HgGaSbTe (R3m, No. 160) by HSE06 + spin-orbit coupling → n_i at 300 K 2.7e+17 cm⁻³, n_i at 600 K 1.3e+18 cm⁻³, n_i at 900 K 3.6e+18 cm⁻³
SrCaZnBi2 (Cmc21, No. 36) by r²SCAN + spin-orbit coupling (remark: The undoped crystal's own electrons and holes change the coefficient by 10 μV/K or more up to 10¹⁹ per cm³ at 300 K, up to 10²⁰ at 600 K and up to 10²⁰ at 900 K, and the second set's often at heavier doping and lower temperature too. Those values, of which some even have their sign reversed, hang on the overlap, and on giving electrons and holes the same relaxation time. r2SCAN can close a real gap. HSE06 gives these bands no gap) → n_i at 300 K 2.8e+19 cm⁻³, n_i at 600 K 4.1e+19 cm⁻³, n_i at 900 K 6e+19 cm⁻³
LaInOSe2 (P4/nmm, No. 129) by r²SCAN + spin-orbit coupling (remark: The undoped crystal's own electrons and holes change the coefficient by 10 μV/K or more up to 10¹⁸ per cm³ at 900 K, and the second set's often at heavier doping and lower temperature too. Those values hang on the gap, and on giving electrons and holes the same relaxation time. r2SCAN usually makes a gap too narrow. HSE06 gives these bands a gap of 1.59 eV) → n_i at 600 K 3.6e+15 cm⁻³, n_i at 900 K 2.2e+17 cm⁻³
Hg3TeS2 (Cc) by r²SCAN + spin-orbit coupling (remark: The undoped crystal's own electrons and holes change the coefficient by 10 μV/K or more up to 10¹⁹ per cm³ at 300 K, up to 10²⁰ at 600 K and up to 10²⁰ at 900 K, and the second set's often at heavier doping and lower temperature too. Those values, of which some even have their sign reversed, hang on the gap, and on giving electrons and holes the same relaxation time. r2SCAN usually makes a gap too narrow) → n_i at 300 K 2.2e+18 cm⁻³, n_i at 600 K 7.5e+18 cm⁻³, n_i at 900 K 1.6e+19 cm⁻³
SrCuNb2O6F (I-4m2, No. 119) by r²SCAN + spin-orbit coupling (remark: The undoped crystal's own electrons and holes change the coefficient by 10 μV/K or more up to 10²⁰ per cm³ at 300 K, up to 10²¹ at 600 K and up to 10²¹ at 900 K, and the second set's often at heavier doping and lower temperature too. Those values, of which some even have their sign reversed, hang on the gap, and on giving electrons and holes the same relaxation time. r2SCAN usually makes a gap too narrow. HSE06 gives these bands a gap of 1.28 eV; The holes are so heavy that they may hop rather than move in bands, which the calculation assumes) → n_i at 300 K 7e+18 cm⁻³, n_i at 600 K 8e+19 cm⁻³, n_i at 900 K 2.1e+20 cm⁻³
CaC6 (R-3m) by r²SCAN + spin-orbit coupling (remark: The undoped crystal's own electrons and holes change the coefficient by 10 μV/K or more up to 10²¹ per cm³ at 300 K, up to 10²¹ at 600 K and up to 10²¹ at 900 K, and the second set's often at heavier doping and lower temperature too. Those values, of which some even have their sign reversed, hang on the overlap, and on giving electrons and holes the same relaxation time. r2SCAN can close a real gap. HSE06 gives these bands no gap) → n_i at 300 K 7.9e+21 cm⁻³, n_i at 600 K 8e+21 cm⁻³, n_i at 900 K 8e+21 cm⁻³
B2 TiRu (Pm-3m, No. 221) by HSE06 + spin-orbit coupling → n_i at 300 K 2.2e+21 cm⁻³, n_i at 600 K 2.2e+21 cm⁻³, n_i at 900 K 2.3e+21 cm⁻³
rhombohedral bismuth triiodide (R-3, No. 148) by r²SCAN + spin-orbit coupling → n_i at 900 K 3.6e+16 cm⁻³
RhSbP (P21/c) by HSE06 + spin-orbit coupling → n_i at 600 K 8.8e+16 cm⁻³, n_i at 900 K 2.2e+18 cm⁻³